CaMn3Cl8 (R-3m) by r2SCAN+U+rVV10 -> M_tot (monolayer) 15 μB per formula unit, layer thickness between outermost atomic planes 2.83 Å, layer strain upon isolation from the bulk -0.2 %, interlayer d-spacing of the bulk 5.80 Å, nearest atom-pair distance across the interlayer gap 3.64 Å